crystal	symmetry	theory	result
IrCsRb$_2$Cl$_6$	I4/m	rMS-RPBEl	unit cell volume (20 atoms) 722.0 Å³; volume per atom 36.10 Å³
cubic diamond (carbon)	-	BLYP	volume of the conventional unit cell 46.56 Å³; number of atoms in the cell 8
InSbTe$_4$	C2/m	HSE06+D3	cell volume V 348.1 Å³; number of atoms in the cell 12; volume per atom 29.01 Å³
HgPbS$_2$	P3m1	DFT-LDA	unit cell volume 116.5 Å³; number of atoms in the cell 4